Computed values

| Formula | Space group | Theory | Remark | Result |
|---|---|---|---|---|
| Al4Bi2SeS | I-4m2 | DFT-r2SCAN | - | volume of the conventional unit cell 358.2 Å³; number of formula units Z 2 |
| YGaAlN3 | Cm | SevenNet-0 (machine-learned potential) | - | unit cell volume 314.0 Å³; number of formula units Z 4; volume per atom 13.08 Å³ |
| In2GaN3 | Cm | PBE+D3 | - | unit cell volume 350.5 Å³; number of formula units Z 4; volume per atom 14.61 Å³ |
| HfAlSe | P4/nmm | DFT-HSE06 | - | unit cell volume 115.5 Å³; number of formula units Z 2; volume per atom 19.25 Å³ |
| NaNbN2 | R-3m | MACE-MPA-0 (machine-learned potential) | - | unit-cell volume (hexagonal axes, Z = 3) 148.4 Å³ |
| Mg3Te2Se | Cc | r²SCAN+rVV10 | - | cell volume V (24 atoms) 737.5 Å³ |
| YMo | R-3m | DFT-r2SCAN | - | unit cell volume (hexagonal axes) 302.9 Å³; number of atoms in the cell 12 |
| BaCaTiSnO6 | I-4 | rigid-ion Morse (force field) | - | unit cell volume 254.9 Å³; number of formula units Z 2 |
| HfZr2TiO8 | Cmm2 | DFT-PBEsol | - | unit-cell volume 288.5 Å³; number of atoms in the cell 24; volume per atom 12.02 Å³ |
| SrYMg4Co2 | Amm2 | DFT-r2SCAN | doubtful: a missing or small moment may come from starting with too little spin, or none | unit cell volume 349.3 Å³; number of formula units Z 2 |
| kesterite-type Cu2ZnSiTe4 | - | r²SCAN+rVV10 | - | unit cell volume 419.5 Å³; number of formula units Z 2 |
| BaMg2(PO4)2 | R-3 | DFT-r2SCAN | - | unit cell volume (hexagonal axes) 471.1 Å³; number of formula units Z 3; volume per atom 12.08 Å³ |
| CrSi2-type TaGe2 | - | DFT-PBE | - | volume of the unit cell (Z = 3) 147.6 Å³ |
| In2AsSb | R3m | DFT-PBEsol | - | unit-cell volume (hexagonal axes) 752.7 Å³; number of formula units Z 6; volume per atom 31.36 Å³ |
| GeTi3O8 | P3 | DFT-PBEsol | - | volume of the unit cell 277.8 Å³; number of atoms in the cell 12 |
| In3AlNP3 | P3m1 | GFN1-xTB (tight binding) | - | unit cell volume 183.2 Å³; number of atoms in the cell 8 |
| In | P6/mmm | DFT-r2SCAN | - | volume of the conventional unit cell (1 atom) 27.16 Å³ |
| NaLi2Au2 | P4/mbm | DFT (LDA) | - | volume of the unit cell (10 atoms) 160.5 Å³; volume per atom 16.05 Å³ |
| Sn5Zn2Se3Te4 | Imm2 | DFT-PBEsol | - | volume of the unit cell 748.5 Å³; number of atoms in the cell 28 |
| Sr2H3Br | P-3m1 | DFT-r2SCAN | - | unit cell volume 108.4 Å³; number of formula units Z 1 |
| Mg2AuAg | I-4m2 | PET-OMAD-S (machine-learned potential) | - | volume of the unit cell 138.6 Å³; number of formula units Z 2 |
| HgI | P63mc | rev-vdW-DF2 | - | unit cell volume (4 atoms) 157.0 Å³ |
| Ti3Ir | P4/mmm | r²SCAN+D3(BJ)-ATM | - | unit-cell volume 61.18 Å³; number of atoms in the cell 4 |
| BaZnCd6 | P4/mmm | PET-MAD-S 1.6 (machine-learned potential) | - | unit cell volume (8 atoms) 204.6 Å³ |
| SrLaRu2Ge2 | P4mm | PET-OMAD-S (machine-learned potential) | - | unit cell volume 131.4 Å³; number of atoms in the cell 6; volume per atom 21.90 Å³ |
| bct C | I4/mmm | DFT (LDA) | - | cell volume V 46.39 Å³; number of atoms in the cell 8; volume per atom 5.798 Å³ |
| fluorite CdF2 | - | B3LYP | - | cell volume V 162.8 Å³; number of formula units Z 4 |
| Ba3SnTe4 | R3m | DFT-HSE06 | - | volume of the unit cell (hexagonal axes) 1025 Å³; number of atoms in the cell 24 |
| CoHfF6 | Fm-3m | DFT (LDA) | - | conventional cell volume 488.6 Å³; number of formula units Z 4; volume per atom 15.27 Å³ |
| PdNi2Ge4 | R-3m | DFT-r2SCAN | - | volume of the conventional unit cell (hexagonal axes, 21 atoms) 318.9 Å³ |
| ScIn3N4 | Pm | DFT-PBEsol | - | volume of the unit cell 121.3 Å³; number of formula units Z 1; volume per atom 15.16 Å³ |
| TaGa2Al3 | P-4m2 | DFT-r2SCAN | - | unit cell volume (6 atoms) 100.3 Å³ |